HfGeN2O in Cc, monoclinic, -1.5% biaxial strain in (001), no Poisson relaxation | DFT-PBEsol | hole conductivity effective mass (directional harmonic mean) 2.551 m_e | strain energy E_s 5.218 meV/atom | mean biaxial stress (tension positive) -2.911 GPa
HfO3 in Cmcm, -1% biaxial strain in the (010) plane | r²SCAN+D3(BJ) (remark: doubtful) | hole conductivity effective mass (directional harmonic mean) 3.339 m_e
KMgRhCl6 in P312 | BEEF-vdW (remark: doubtful) | hole conductivity effective mass (directional harmonic mean) 4.753 m_e
Pb4Sb6S13 in P1 | rVV10 | hole conductivity effective mass (directional harmonic mean) 1.105 m_e
KIF6 (potassium hexafluoroiodate) in R-3, rhombohedral | DFT (LDA) | hole conductivity effective mass (directional harmonic mean) 4.141 m_e
RaAs2O6 in P-31m, trigonal, +2.4% [1-100] uniaxial strain | hybrid DFT (HSE06) (remark: doubtful) | hole conductivity effective mass (directional harmonic mean) 1.881 m_e
Ca4ZnCdAs4 in Cm, monoclinic | DFT (LDA) | hole conductivity effective mass (directional harmonic mean) 0.249 m_e
SiTe (silicon monotelluride) in Cmc21, orthorhombic | TASK | hole conductivity effective mass (directional harmonic mean) 0.677 m_e
Mg4SnSe2Te3 in R3m, rhombohedral | TASK | hole conductivity effective mass (directional harmonic mean) 0.613 m_e
BeCdSnO4 in I-4 | hybrid DFT (HSE06) (remark: doubtful) | hole conductivity effective mass (directional harmonic mean) 2.108 m_e
CHF3 in P63, at 8 GPa | HSE06+D3 (remark: doubtful) | hole conductivity effective mass (directional harmonic mean) 6.268 m_e
MgAg2SiTe4 in I-42m | DFT (LDA) | hole conductivity effective mass (directional harmonic mean) 0.197 m_e
kaliochalcite (KH3Cu2S2O10) | DFT-PBEsol (remark: doubtful) | hole conductivity effective mass (directional harmonic mean) 3.994 m_e
PbZn4SeTe4 in R3m, rhombohedral | AM05 | hole conductivity effective mass (directional harmonic mean) 0.322 m_e
CsTl2NbTe4 in I-42m, tetragonal | DFT-PBEsol | hole conductivity effective mass (directional harmonic mean) 0.450 m_e | polycrystalline shear modulus in the Voigt-Reuss-Hill approximation 5.81 GPa | aggregate Young's modulus Y (VRH) 15.59 GPa | elastic stiffness constant C11 41.79 GPa | elastic stiffness constant C12 9.72 GPa | elastic stiffness constant C13 6.91 GPa
C2H6O6 in P21/c, at 3 GPa | rVV10 (remark: doubtful) | hole conductivity effective mass (directional harmonic mean) 1.620 m_e
C6ClI2N3O6 in C2, monoclinic | N12 (remark: doubtful) | hole conductivity effective mass (directional harmonic mean) 3.136 m_e
KIrSe2 in R3m | rev-vdW-DF2 | hole conductivity effective mass (directional harmonic mean) 0.959 m_e | polycrystalline shear modulus in the Voigt-Reuss-Hill approximation 31.51 GPa | aggregate Young's modulus Y (VRH) 80.36 GPa | elastic stiffness constant C11 127.6 GPa | elastic stiffness constant C12 47.08 GPa
C20Cl14N4 in P-1, triclinic, 3 GPa | r²SCAN+D3(BJ) | hole conductivity effective mass (directional harmonic mean) 3.494 m_e
Pb3Zr2SnO9 in P3m1 | AM05 | hole conductivity effective mass (directional harmonic mean) 1.011 m_e
Ca6SnS8 in Fm-3m, cubic | DFT-PBEsol | hole conductivity effective mass (directional harmonic mean) 0.516 m_e | polycrystalline shear modulus in the Voigt-Reuss-Hill approximation 34.28 GPa | aggregate Young's modulus Y (VRH) 84.61 GPa | elastic stiffness constant C11 114.2 GPa | elastic stiffness constant C12 22.43 GPa
CaY2TiO6 in R3 | r²SCAN+D3(BJ)-ATM (remark: doubtful) | hole conductivity effective mass (directional harmonic mean) 2.495 m_e
ScSb3SeTe5 in R3m, rhombohedral | rVV10 (remark: doubtful: the gap is so narrow that the bands may be inverted) | hole conductivity effective mass (directional harmonic mean) 0.210 m_e
SrMg2Sb2O8 in P-3, trigonal | DFT (r2SCAN) (remark: doubtful) | hole conductivity effective mass (directional harmonic mean) 6.297 m_e